* KBa7In4Nb4O24 [P-43m]: r2SCAN meta-GGA magnetic moment per formula unit 0.00 μB
* hexagonal MoFeCl6 [P-62m, hexagonal]: r²SCAN+U+rVV10 magnetic moment per formula unit 0.00 μB
* cubic Re4TaZr3 [Im-3m, cubic]: r2SCAN meta-GGA magnetic moment per formula unit 0.00 μB
* orthorhombic TaTl3O4 [Imm2, orthorhombic]: r2SCAN meta-GGA magnetic moment per formula unit 0.00 μB